DFT results

TaNb2N3 [Imm2], neutral nitrogen vacancy (V_N) (site 2 of 4), periodic cell with 24 atoms by HISS → density of electronic states g(E) within roughly 0.4 eV on either side of the Fermi level 0.198 states/eV per atom
TaIr2Cu [I4/mmm], ruthenium-for-iridium substitution (Ru_Ir), 1-in-16 replacement by HSE06 → density of electronic states g(E) within roughly 0.4 eV on either side of the Fermi level 0.383 states/eV per atom
Au5Ag [Amm2], neutral Ag vacancy, 36-atom cell by HSE06 → density of electronic states g(E) within roughly 0.4 eV on either side of the Fermi level 0.264 states/eV per atom
Ga7AlN5As3 [P3m1], (0001) biaxial strain, ε = -1.5% by HSEsol → density of electronic states g(E) within roughly 0.4 eV on either side of the Fermi level 0.055 states/eV per atom, strain energy 5.835 meV atom⁻¹, mean in-plane normal stress in the tension-positive convention -4.368 GPa
Sc2MnPt9 [P4/mmm] by MS1 → density of electronic states g(E) within roughly 0.4 eV on either side of the Fermi level 0.672 states/eV per atom, spin polarisation of the electronic states near the Fermi level 14.39 %, maximum local spin moment 4.088 μB
PdNiCuSn [Pmmm] by PBEsol → density of electronic states g(E) within roughly 0.4 eV on either side of the Fermi level 0.442 states/eV per atom
Ti3Pd4 [R-3], neutral Ti-on-Pd antisite (14-fold site), 28-atom cell by r2SCAN+SOC → density of electronic states g(E) within roughly 0.4 eV on either side of the Fermi level 1.049 states/eV per atom
ordered Ga0.25Al0.75P0.25Sb0.75 [R3m], neutral phosphorus antisite on the aluminum site (P_Al) (site 2 of 3), periodic cell with 32 atoms by optB88-vdW → density of electronic states g(E) within roughly 0.4 eV on either side of the Fermi level 0.104 states/eV per atom
Hf3Co2Zr2Si5 [Pmm2], on the lattice of Hf3Co2Pt2Si5 by PBEsol → density of electronic states g(E) within roughly 0.4 eV on either side of the Fermi level 0.701 states/eV per atom, spin polarisation of the electronic states near the Fermi level -8.59 %, maximum local spin moment 0.605 μB
LaTiO3 [R-3c] by r2SCAN → density of electronic states g(E) within roughly 0.4 eV on either side of the Fermi level 0.481 states/eV per atom
Mg14GaSn [P4/mmm], neutral magnesium vacancy (V_Mg) (site 1 of 5), periodic cell with 32 atoms by r2SCAN+rVV10 → density of electronic states g(E) within roughly 0.4 eV on either side of the Fermi level 0.364 states/eV per atom
Sc4BiS2 [P21/m] by TM → density of electronic states g(E) within roughly 0.4 eV on either side of the Fermi level 0.581 states/eV per atom
ZrAsSe [C2/m] by rSCAN → density of electronic states g(E) within roughly 0.4 eV on either side of the Fermi level 0.189 states/eV per atom
ZrCuGa [F-43m], neutral zirconium vacancy (V_Zr), periodic cell with 48 atoms by HSE06 → density of electronic states g(E) within roughly 0.4 eV on either side of the Fermi level 0.368 states/eV per atom
ordered MgIn0.8Ga0.2 [P4/mmm] by r2SCAN → density of electronic states g(E) within roughly 0.4 eV on either side of the Fermi level 0.345 states/eV per atom
Sr2Ca3IrPd [P-1] by LDA → density of electronic states g(E) within roughly 0.4 eV on either side of the Fermi level 0.466 states/eV per atom
Zr3SiS8 [P-3m1] by rVV10 → density of electronic states g(E) within roughly 0.4 eV on either side of the Fermi level 0.198 states/eV per atom, isotropic shear modulus μ (Hill approximation) 21.59 GPa, E_VRH 54.99 GPa, C11 131.1 GPa, C12 32.63 GPa, C13 14.86 GPa
rhombohedral MoB2, rhenium-for-molybdenum substitution (Re_Mo), 1-in-8 replacement by LDA → density of electronic states g(E) within roughly 0.4 eV on either side of the Fermi level 0.278 states/eV per atom
HfZr2TiN2 [Amm2] by r2SCAN → density of electronic states g(E) within roughly 0.4 eV on either side of the Fermi level 0.469 states/eV per atom
CoCu3 [Cmcm], spins 90° spiral by PBEsol → density of electronic states g(E) within roughly 0.4 eV on either side of the Fermi level 0.896 states/eV per atom, maximum local spin moment 1.307 μB, E − E(parallel-spin start) 121.7 meV per Co atom
Sr2Pd4AuGa3 [P-4m2], neutral strontium vacancy (V_Sr), periodic cell with 30 atoms by r2SCAN+SOC → density of electronic states g(E) within roughly 0.4 eV on either side of the Fermi level 0.397 states/eV per atom
NbW2Mo5 [I4/mmm] by HSE06 → density of electronic states g(E) within roughly 0.4 eV on either side of the Fermi level 0.372 states/eV per atom
Mo3B2 [P4/mbm], Sc substituting for Mo (6-fold site), 1 in 18 by HSE12s → density of electronic states g(E) within roughly 0.4 eV on either side of the Fermi level 0.366 states/eV per atom
ordered Ba3Al0.5Ga0.5O5 [I-42m] by AM05 → density of electronic states g(E) within roughly 0.4 eV on either side of the Fermi level 0.907 states/eV per atom